First-principles data

HSE06 run on BiLaBa2O6 (C2/m, #12), (11-1)-oriented surface, top layer O, then LaBiO2, from the bulk band edges finished: surface ionization energy = 5.73 eV